| formula | symmetry | system | method | remark | result |
|---|---|---|---|---|---|
| Y₃MgAg₂ | P4/mmm, #123 | - | r2SCAN | - | unscreened plasma energy of free electrons 3.84 eV; least unscreened plasma energy over polarisations 3.57 eV; lowest plasmon 11.22 eV; plasmonic quality −ε1/ε2 at 633 nm 0.29; sunlight absorbed by an opaque piece 41 %; daylight through a 10 nm film 39 % |
| largely disordered HfIr on amorphous Al2O3 with 2 O/nm² between them | - | - | r2SCAN | a learned potential made the glass; this method failed its lab check | effective work function 4.172 eV |
| YPt₃Si | I4mm, #107 | - | r2SCAN | - | interband ε2 (0.5 eV) 42; interband ε2 (0.75 eV) 35; interband ε2 (1 eV) 36; interband ε2 (1.25 eV) 32; interband ε2 (1.5 eV) 26; interband ε2 (2 eV) 19 |
| MgPd3Au2 | Cmmm | - | r2SCAN | - | plasma frequency 5.11 eV; rms Fermi velocity 7.02 ×10⁵ m/s; resistivity times mean free path 15.1 ×10⁻¹⁶ Ω m²; lowest plasma frequency 4.67 eV; highest plasma frequency 5.40 eV; resistivity times mean free path along best axis 13.4 ×10⁻¹⁶ Ω m² |
| Al6N2P3As | P3m1 | +2% biaxial strain in the (0001) plane, other dimensions held | SCAN+rVV10 | - | energy relative to the unstrained cell 9.981 meV/atom; mean in-plane stress, positive in tension 4.433 GPa |
| CuIn₃P₂S₂ | P4̄m2, #115 | - | r2SCAN | - | bulk modulus 70 GPa |
| Rb₂ZnCo₃F₁₂ | P1̄, #2 | - | r2SCAN+U | - | nearest neighbours (Co–F) 1.87 Å; nearest neighbours (Zn–F) 1.96 Å; nearest neighbours (Rb–F) 2.96 Å |
| V₅Ga | Cmmm, #65 | - | PBEsol | - | lowest optical phonon at the zone centre (negative if imaginary) 132.9 cm⁻¹ |
| MoIr₅ | Cmmm, #65 | at 16 GPa | PBEsol | without LO-TO splitting | highest zone-center phonon frequency 251 cm⁻¹ |
| CrRhIr₃ | Cm, #8 | - | r2SCAN | - | nearest neighbours (Cr–Ir) 2.65 Å; nearest neighbours (Ir–Ir) 2.66 Å; nearest neighbours (Rh–Ir) 2.67 Å |
| Ba7SnTa16O48 | P-31m | - | r2SCANh | - | net magnetic moment 0.00 μB per atom |
| InBNP | Pmc2₁, #26 | - | PBEsol | - | bulk modulus 132 GPa |
| CaYPd5Si2 | P4/mmm | - | r2SCAN | - | plasma frequency 4.16 eV; rms Fermi velocity 4.83 ×10⁵ m/s; resistivity times mean free path 15.0 ×10⁻¹⁶ Ω m²; lowest plasma frequency 4.12 eV; highest plasma frequency 4.18 eV; resistivity times mean free path along best axis 14.2 ×10⁻¹⁶ Ω m² |
| 1T-zirconium(IV) sulfide | - | N-on-S substitution (N(S)) | r2SCAN+rVV10 with HSE06 band edges | - | transition level above valence band (0/-1) 0.02 eV; transition level below conduction band (0/-1) 1.65 eV |
| Ca₆Ni₂Cu | Immm, #71 | - | r2SCAN | - | absorption of a small sphere in water (400 to 700 nm) 34 μm²/μm³; absorption of a small sphere in water (700 to 1350 nm) 6.6 μm²/μm³ |
| Hg₃SeS₂ | Imm2, #44 | - | r2SCAN+rVV10 | - | volume 26.7 Å³ per atom |
| La₅Pd₂As | I4/mcm, #140 | - | r2SCAN | - | mean Bader basin volume (La) 26.1 Å³; mean Bader basin volume (Pd) 29.6 Å³; mean Bader basin volume (As) 35.1 Å³ |
| TaMnNi₂ | P4/mmm, #123 | - | r2SCAN+SOC | - | magnetic anisotropy constant -6.14 MJ/m³; magnetic anisotropy energy -1.9 meV per magnetic atom; spin magnetisation 0.44 T |
| MgVO₂ | R3̄m, #166 | at 300 K | r2SCAN+U | - | frequency below which heat is carried (50%) 140 cm-1; frequency below which heat is carried (90%) 342 cm-1 |
| TiSeTe | P3̄m1, #164 | - | BEEF-vdW | - | lowest optical phonon at the zone centre (negative if imaginary) 17.81 cm⁻¹ |
| Mg₃Rh₃Bi | R3̄m, #166 | As-on-Bi substitution (As(Bi)), 1 in 4 | r2SCAN | - | lattice constant a 8.794 Å; lattice constant c 5.419 Å; mean distance from the doped site to its 6 nearest neighbours 2.572 Å; change in volume per atom -2.329 % |
| La₂Zn₂I | R3̄m, #166 | - | r2SCAN+rVV10 | - | theoretical band gap 0.00 eV |
| TiP-type HfP | P63/mmc | - | r2SCAN | - | volume 18.0 Å³ per atom |
| Ca₂GeN | Cmcm, #63 | - | r2SCAN | - | electrons per atom (filled shells, Ge 4s) 1.7; band centre from the Fermi level (filled shells, Ge 4s) -8.12 eV; electrons per atom (filled shells, Ge 4p) 3.0; band centre from the Fermi level (filled shells, Ge 4p) -2.17 eV; electrons per atom (filled shells, N 2p) 4.8; band centre from the Fermi level (filled shells, N 2p) -1.30 eV |